crystal, symmetry, functional, surface ionization energy [eV]
triclinic iron orthovanadate (01-1) surface, "P-1, triclinic", r²SCAN+U, 7.28
spinel zinc manganese oxide (001) surface, -, r²SCAN, 5.38